Calculated properties

* BaLaAgSe$_{2}$S (#63): r2SCAN+rVV10 vibrational entropy at 50 K 38.4 J/(mol K), vibrational entropy at 100 K 100.8 J/(mol K), vibrational entropy at 200 K 189.6 J/(mol K), vibrational entropy at 298 K 246.0 J/(mol K), vibrational entropy at 600 K 348.6 J/(mol K), vibrational entropy at 1000 K 424.2 J/(mol K)
* La$_{5}$Zn$_{2}$Ga (#140): r2SCAN distance to the convex hull 31 meV atom⁻¹, atomization energy per atom 3.51 eV atom⁻¹, density of states at the Fermi level 0.88 per eV per atom, γ$_{bare}$ 16.64 mJ/(mol K²), density ρ 6.25 g/cc
* Ag$_{3}$MnI$_{2}$F$_{6}$ (#12): r2SCAN+U distance to the convex hull 57 meV atom⁻¹, density of states at the Fermi level 0.38 per eV per atom, γ$_{bare}$ 10.8 mJ/(mol K²), density ρ 5.52 g/cc, formation energy with SOC -1.521 eV atom⁻¹
* FeRh$_{12}$B$_{6}$ (#204): r2SCAN distance to the convex hull 54 meV atom⁻¹, atomization energy per atom 5.91 eV atom⁻¹, density of states at the Fermi level 0.47 per eV per atom, γ$_{bare}$ 21.1 mJ/(mol K²), density ρ 10.36 g/cc